## β-Ga<sub>2</sub>Se<sub>3</sub> (Cc)
PBEsol, with HSE06's band energies results
momentum relaxation time of holes: 16 fs
hole mobility from full matrix elements, along the best axis: 98 cm²/(V s)
size of the Seebeck coefficient with 10¹⁸ holes per cm³, by that model: 440 μV/K
holes' density-of-states mass on HSE06's bands: 0.80 mₑ
weighted electron mobility, the mobility times the density-of-states mass to the power 3/2: 36 cm²/(V s)
weighted hole mobility, the mobility times the density-of-states mass to the power 3/2: 36 cm²/(V s)